formula  symmetry  case  theory  mean atomic volume [Å3/atom]
MgCd2Zn2O5  R3m  -2% biaxial strain in the (10-10) plane  HSE06  13.3
rhombohedral As8 Te3  R-3m  -  r²SCAN+D3(BJ)  24.1